DFT results

With r2SCAN+rVV10, we obtain for P4/mbm Mo3B2(201) on Fm-3m HfO2(110) a shortest distance across of 2.12 Å and an interface dipole of 1.87 eV.